Al2Se2S (Cc) by r2SCAN meta-GGA => hole self-trapping energy 0.13 eV, self-trapped hole level depth 0.68 eV